Computed values

r2SCAN+U gives a random alloy of Ni2.667Zn0.333V2O8 [Cmce] a formation energy of -1.92 eV per atom.

r²SCAN predicts that the (10-10) face of HP-bismuth oxide [P31c, trigonal] (outermost layer O, subsurface O and BiO) has a tensile surface stress averaged over directions of 0.2 N/m.